monoclinic AlInBSb3 in Cc, #9 / DFT-LDA / vL (polycrystal) 4.467 km/s / transverse wave speed cT in a polycrystalline solid 2.556 km/s / elastic-constant Debye temperature TD 286.2 K
half-Heusler BiMgLi / r2SCAN+rVV10 and r2SCAN / maximum thickness-shear electromechanical coupling coefficient k² 0.0 % / maximum effective transverse piezoelectric coefficient e31,f 0.03 C/m2 / (e31,f²/ε)_max 0.01 GPa